Calculated properties

Crystal; Space group; Theory; Result
BaMg2As2; I4/mmm; HSE; "unit cell volume 257.9 Å³; number of formula units Z 2"
Cr₂AlB₂; P4/mbm; r²SCAN; "unit cell volume 90.80 Å³; number of atoms in the cell 10"
NpMoC₂; Pnma; r²SCAN; unit cell volume (Z = 4) 205.4 Å³
TlScTe₂; R3̄m; HSE; cell volume V (hexagonal axes, 12 atoms) 382.1 Å³